First-principles data

Calculations on monoclinic KPb2Br5 with r²SCAN + SOC yield a valence-band spin splitting Δv of 0.00 meV, a valence-band spin-splitting constant of 0.00 eV Å, a spin-splitting energy ΔE (CB) of 0.00 meV and a conduction-band spin-splitting coefficient α of 0.00 eV Å.

Calculations on LaPd2P2 in I4/mmm with DFT-r2SCAN yield a La 5d electron count per atom (filled states) of 2.1, an occupied La 5d band center relative to the Fermi level of -3.31 eV, a La 4f electron count per atom (filled states) of 0.2, an occupied La 4f band center relative to the Fermi level of -2.21 eV, a Pd 4d electron count per atom (filled states) of 9.2 and an occupied Pd 4d band center relative to the Fermi level of -3.55 eV.